formula & space group & method & remark & result \\
\hline
Tm2Co15Al2 & R-3m & PBE & - & unit cell volume (hexagonal axes, 57 atoms) 725.0 Å³ \\
CdMnSe2 & I-42d, #122 & r²SCAN+rVV10 & - & volume of the unit cell (Z = 4) 422.2 Å³ \\
CsMg(BF4)3 & R-3 & r2SCAN & - & unit cell volume (hexagonal axes) 1431 Å³; number of atoms in the cell 102 \\
AgAlS2 & P3m1, #156 & PET-OMat-S (machine-learned potential) & - & unit-cell volume (Z = 1) 74.82 Å³ \\
TiIr & Cmcm, #63 & vdW-DF-C09 & - & conventional cell volume 234.6 Å³; number of atoms in the cell 16; volume per atom 14.66 Å³ \\
AuAg3In8 & Pm-3m & PBEsol & - & unit cell volume 281.7 Å³; number of atoms in the cell 12 \\
Ni3Ga2Zn & P-3m1, #164 & SevenNet-0 (machine-learned potential) & - & cell volume 73.76 Å³; number of formula units Z 1 \\
HfZr2TaSi4 & Pmmm & PBEsol & - & unit cell volume 135.0 Å³; number of formula units Z 1 \\
Ti8CN3 & C222, #21 & MACE-MPA-0 (machine-learned potential) & - & unit cell volume 311.0 Å³; number of formula units Z 2; volume per atom 12.96 Å³ \\
LaThCo4 & R3m, #160 & r2SCAN & - & unit cell volume (hexagonal axes) 295.9 Å³; number of atoms in the cell 18 \\
V4Ga2CN & P-3m1, #164 & r2SCAN & - & volume of the unit cell 93.06 Å³; number of atoms in the cell 8 \\
In4BAs5 & Imm2, #44 & HSE06 & - & cell volume 499.3 Å³; number of atoms in the cell 20 \\
AgY2Zn8In & Pmmm, #47 & vdW-DF-C09 & - & cell volume (Z = 1) 207.5 Å³; volume per atom 17.29 Å³ \\
NaRhTe2 & R3m, #160 & Hartree-Fock & - & volume of the unit cell (hexagonal axes, 12 atoms) 331.0 Å³ \\
fluorite-type LaH2 & - & PBE & - & volume of the unit cell 181.5 Å³; number of formula units Z 4 \\
Nb5W4Co & P4/mmm, #123 & PBEsol & not the ground state; doubtful & conventional cell volume 160.0 Å³; number of atoms in the cell 10 \\
Ti7NbC4 & R3m, #160 & GFN1-xTB (tight binding) & - & volume of the unit cell (hexagonal axes, 36 atoms) 430.9 Å³ \\
HgSn3Te3Se & Amm2, #38 & MS-PBEl & - & unit-cell volume 497.1 Å³; number of atoms in the cell 16 \\
BiPO4 & I41/amd, #141 & r2SCAN & - & cell volume V 313.9 Å³; number of atoms in the cell 24 \\
LiFeOF2 & C2/c, #15 & r²SCAN+U & - & unit cell volume 434.8 Å³; number of formula units Z 8; volume per atom 10.87 Å³ \\
Hf3Ni4 & R-3, #148 & PET-OMat-S (machine-learned potential) & - & unit cell volume (hexagonal axes) 636.5 Å³; number of formula units Z 6 \\
In3BAsSb3 & R3m, #160 & r2SCAN & - & unit-cell volume (hexagonal axes) 701.9 Å³; number of atoms in the cell 24 \\
Cd2Si2Bi3Sb & C2, #5 & SevenNet-l3i5 (machine-learned potential) & - & conventional cell volume (16 atoms) 551.5 Å³ \\
NaLi5Bi2 & P3m1, #156 & r2SCAN & - & unit-cell volume 182.9 Å³; number of formula units Z 1; volume per atom 22.87 Å³ \\